1. orthorhombic CaPd5Sb3 [Cmcm, No. 63]: r²SCAN perceptual lightness L* 79, CIELAB a* (+ red, − green) 0.00, CIELAB yellow-blue coordinate b* 10, CIELAB chroma C* 10
2. tetragonal Au3Mg4Rh [P4/mmm, No. 123]: r²SCAN perceptual lightness L* 90, CIELAB a* (+ red, − green) 1, CIELAB yellow-blue coordinate b* 1, CIELAB chroma C* 2